DFT results

r²SCAN+rVV10 shifted to the HSE06 gap predicts that CsKCd2P2 (P-3m1) has a refractive index at long wavelengths of 2.79, an electronic permittivity of 7.80, a refractive index at 589 nm of 3.02, a birefringence at long wavelengths of 0.764, a birefringence at 589 nm of 0.760 and an onset of direct absorption at 1 per μm of 1.11 eV.
DFT-r2SCAN predicts that CaPaSb2 (I41/amd) has a largest atomic moment of 1.00 μB, a magnetisation of 0.09 T, a size of the spin polarisation at Fermi level of 95 % and a lead of parallel spins over the best other order of 46.8 meV per magnetic atom.
DFT (LDA) gives Sc₃In (Pm3̄m) a density of states within about 0.2 eV of the Fermi level of 1.758 states/eV per atom, a mean Fermi velocity of 1.701 10⁵ m/s, a shear modulus (Hill average) of 39.17 GPa, a Young's modulus (Hill average) of 99.57 GPa, an elastic constant C11 of 112.1 GPa and an elastic constant C12 of 52.70 GPa.
HSE06+SOC predicts that the CdS₀.₇₅Se₀.₂₅/InAs₀.₀₆₂₅P₀.₉₃₇₅ heterojunction on a (110) InP substrate has a hole barrier from the first layer into the second of -0.749 eV, a computed first layer's gap of 1.855 eV and a computed second layer's gap of 1.313 eV.
DFT-HSE06 predicts that the point defect Sb(Te) in SrGeTeO₆ (P312) (remark: further charges may be stable) has a transition level above valence band (+1/0) of 0.48 eV, a transition level below conduction band (+1/0) of 4.65 eV, a transition level above valence band (0/-1) of 1.23 eV and a transition level below conduction band (0/-1) of 3.90 eV.
DFT-r2SCAN gives BaCaPd₂As₂ (P3̄m1) a unscreened plasma energy of free electrons of 4.60 eV, a least unscreened plasma energy over polarisations of 1.71 eV, a lowest plasmon of 3.25 eV, a width of clear window above plasmon of 0.00 eV, a sunlight absorbed by an opaque piece of 50 % and a daylight through a 10 nm film of 52 %.
r²SCAN+rVV10 gives La₆GeAs₂Te₃ (C2/m) a bulk modulus of 64 GPa.
DFT-r2SCAN predicts that Ti₄O₃N (Pm3̄m) (remark: metallic, and in good metals electrons carry most of the heat) has a bulk over shear modulus of 2.09, a longitudinal sound speed of 8.33 km/s, a transverse sound speed of 4.50 km/s, a mean sound speed of 5.02 km/s, a Debye temperature of 701 K and a minimum lattice thermal conductivity of 2.1 W/(m K).
r²SCAN with HSE06 band edges predicts that CdS(101̄0) with an Yb overlayer (remark: this method failed a lab check: a barrier's change between two contacts on one III–V crystal; this method failed a lab check: a barrier's change between two nitrides or other such compounds on Si or Ge) has an electron barrier of -0.24 eV and a hole barrier of 2.41 eV.
DFT-r2SCAN predicts that Y2B4C (Immm) has a net moment of 0.00 μB/atom.
DFT-HSE06 gives NiFe(PO₄)₂ (R3) a computed band gap of 1.64 eV.
r²SCAN+U gives La2ZnMnO6 (P21/c) a highest phonon frequency of 679 cm-1, a mean phonon frequency of 316 cm-1, a Debye temperature of the mean phonon frequency of 605 K, a widest phonon gap of 31 cm-1, a zero point energy of 58.7 meV/atom and an isochoric specific heat at 298 K of 0.406 J/(g K).